Q: What does r2SCAN meta-GGA give for a Be interstitial defect in Au5Pd7 (No. 12)?
A: The interstitial beryllium binding energy is 0.64 eV, the ΔV on adding one Be atom is 10.6 Å3 and the total magnetic moment of the cell with one extra Be atom relative to the pristine cell is 0.00 μB.